Fm3̄m lead telluride (100) on P4₂/mnm tin dioxide (110) was studied in r2SCAN+rVV10 with HSE06 band edges, where its valence offset (film less substrate) equals 3.13 eV and its conduction offset (film less substrate) equals 0.658 eV.
I-42d AgAlS2(110) on I-42d ZnGeP2(110) was studied in r2SCAN+rVV10 with HSE06 band edges (remark: not checked against measurements), where its valence offset (film less substrate) equals -1.21 eV and its conduction offset (film less substrate) equals 0.11 eV.
Fm3̄m lithium chloride (100) on P4̄m2 Si₃Ge(110) [diamond structure (100)] was studied in r2SCAN+rVV10 with HSE06 band edges, where its valence offset (film less substrate) equals -3.65 eV and its conduction offset (film less substrate) equals 3.42 eV.
Pm3̄m potassium magnesium fluoride (100) on R3̄m strontium nitride bromide (0001), coincidence cell 2 was studied in r2SCAN+rVV10 with HSE06 band edges, where its valence offset (film less substrate) equals -3.29 eV and its conduction offset (film less substrate) equals 3.63 eV.
Within r2SCAN+rVV10 with HSE06 band edges, F4̄3m boron phosphide (110) on Pnma yttrium scandate (100) is found to have a valence offset (film less substrate) of 3.29 eV and a conduction offset (film less substrate) of -1.07 eV.
R3̄m KNdS₂(101̄4) on I4/mmm Ba₃In₂O₆(001) was studied in r2SCAN+rVV10 with HSE06 band edges (remark: 4f levels left out), where its valence offset (film less substrate) equals 1.36 eV and its conduction offset (film less substrate) equals 2.32 eV.
Within r2SCAN+rVV10 with HSE06 band edges, F4̄3m indium phosphide (110) on F4̄3m cadmium telluride (110) is found to have a valence offset (film less substrate) of 0.11 eV and a conduction offset (film less substrate) of 0.20 eV.
C2/m gallium oxide (100) on I4̄2d cadmium tin phosphide (100) was studied in r2SCAN+rVV10 with HSE06 band edges, where its valence offset (film less substrate) equals -2.07 eV and its conduction offset (film less substrate) equals 0.898 eV.
P4̄m2 Ga₂AsP(100) [zincblende (110)] on I4/mcm silver tetrafluoroaurate (110) was studied in r2SCAN+rVV10 with HSE06 band edges, where its valence offset (film less substrate) equals 1.70 eV and its conduction offset (film less substrate) equals 1.16 eV.
Within r2SCAN+rVV10 with HSE06 band edges, F-43m GaSb(110) on P-3m1 TiS2(0001) is found to have a valence offset (film less substrate) of 0.253 eV and a conduction offset (film less substrate) of 0.253 eV.
Fd-3m Gd2Sn2O7(110) on Fddd Sc2S3(001) was studied in r2SCAN+rVV10 with HSE06 band edges (remark: 4f levels left out), where its valence offset (film less substrate) equals -2.00 eV and its conduction offset (film less substrate) equals 0.621 eV.
Within r2SCAN+rVV10 with HSE06 band edges, F4̄3m indium phosphide (110) on Pa3̄ magnesium ditelluride (110) is found to have a valence offset (film less substrate) of -0.11 eV and a conduction offset (film less substrate) of -0.47 eV.